crystal & symmetry & method & ρλ along the worst axis [×10⁻¹⁶ Ω m²] \\
\hline
CaPtAl2 & Cmcm & DFT-r2SCAN & 22.2 \\